When a cubic BaF2(111)/graphene stack is calculated with r2SCAN+rVV10 (remark: this method missed its lab check), the cross-plane DC dielectric constant of the film is 7.40.
We ran r2SCAN+rVV10 on a ferroelectric orthorhombic HfO2(100)/cubic TaN(100) stack (remark: this method missed its lab check) and found that its cross-plane DC dielectric constant of the film is 18.6.